DFT results

1. orthorhombic Pt13Cu3 [Amm2, no. 38]: r2SCAN meta-GGA electronic density of states at the Fermi level N(E_F) 1.25 per eV per atom
2. tetragonal TaIr3Ga2 [P4/mmm, no. 123]: r2SCAN meta-GGA electronic density of states at the Fermi level N(E_F) 0.27 per eV per atom